With GFN1-xTB (tight binding), we obtain for GaP (P42/mnm, No. 136) a unit-cell volume (8 atoms) of 189.5 Å³.
With PET-MAD-S 1.6 (machine-learned potential), we obtain for In4AsSb3 (Cm) a unit-cell volume of 531.3 Å³ and a number of formula units Z of 2.
With DFT (r2SCAN), we obtain for YTiO3Cl (C2/m) a unit-cell volume (24 atoms) of 357.8 Å³.
With DFT (r2SCAN), we obtain for Sn2PbSi5 (Cmm2, No. 35) a unit-cell volume (Z = 2) of 409.1 Å³ and a volume per atom of 25.57 Å³.